Calculated properties

With r2SCAN+U, we obtain for ZnVSiO5 in P-1 a G-modulus of 68.3 GPa, a tensile modulus of 175 GPa, a Poisson's ratio of 0.28, a crystallographic density D<sub>x</sub> of 4.29 g/cm^3, a B of 128 GPa and an A^U of 1.3.
With r2SCAN+rVV10, we obtain for IrBa<sub>3</sub> in P6<sub>3</sub>/mcm, No. 193 a G-modulus of 5.2 GPa, a tensile modulus of 13.2 GPa, a Poisson's ratio of 0.27, a crystallographic density D<sub>x</sub> of 5.13 g/cm^3, a B of 9.2 GPa and an A^U of 1.6.
Calculations on GaTi<sub>4</sub>C<sub>3</sub> in P6<sub>3</sub>/mmc, No. 194 with r2SCAN meta-GGA yield a G-modulus of 149 GPa, a tensile modulus of 353 GPa, a Poisson's ratio of 0.19, a crystallographic density D<sub>x</sub> of 5.18 g/cm^3, a B of 186 GPa and an A^U of 0.04.
Calculations on CrV<sub>5</sub> in Cmmm, No. 65 with r2SCAN meta-GGA yield a G-modulus of 36 GPa and a tensile modulus of 99 GPa.
Calculations on SnYLa<sub>2</sub> in P4/mmm, No. 123 with r2SCAN meta-GGA yield a G-modulus of 28.4 GPa, a tensile modulus of 70.9 GPa, a Poisson's ratio of 0.25, a crystallographic density D<sub>x</sub> of 6.57 g/cm^3, a B of 46.3 GPa and an A^U of 0.46.
With r2SCAN meta-GGA, we obtain for AlSe in R3m a G-modulus of 14 GPa and a tensile modulus of 35 GPa.
Calculations on CoTi<sub>3</sub>Hf<sub>3</sub>Te<sub>2</sub> in P-62m, No. 189 with r2SCAN meta-GGA yield a G-modulus of 66.1 GPa, a tensile modulus of 169 GPa, a Poisson's ratio of 0.28, a crystallographic density D<sub>x</sub> of 9.65 g/cm^3, a B of 127 GPa and an A^U of 0.07.
With r2SCAN meta-GGA, we obtain for Zn<sub>6</sub>Ni in Cmcm, No. 63 a G-modulus of 43.7 GPa, a tensile modulus of 115 GPa, a Poisson's ratio of 0.31, a crystallographic density D<sub>x</sub> of 7.72 g/cm^3, a B of 100 GPa and an A^U of 0.49.
With r2SCAN meta-GGA, we obtain for Al<sub>4</sub>Ag<sub>8</sub>Sr in I4/mmm, No. 139 a G-modulus of 31.3 GPa, a tensile modulus of 84.1 GPa, a Poisson's ratio of 0.34, a crystallographic density D<sub>x</sub> of 7.44 g/cm^3, a B of 88.3 GPa and an A^U of 0.98.
With r2SCAN+rVV10, we obtain for K2SnSb2Se6 in P-3 a G-modulus of 14 GPa and a tensile modulus of 36 GPa.
With r2SCAN meta-GGA, we obtain for SnRu<sub>3</sub> in Pmmn, No. 59 a G-modulus of 87.4 GPa and a tensile modulus of 234 GPa.
Calculations on Ga<sub>2</sub>TeSe<sub>4</sub> in I4/m, No. 87 with r2SCAN+rVV10 yield a G-modulus of 24.4 GPa, a tensile modulus of 56.4 GPa, a Poisson's ratio of 0.16, a crystallographic density D<sub>x</sub> of 5.36 g/cm^3, a B of 25.7 GPa and an A^U of 0.45.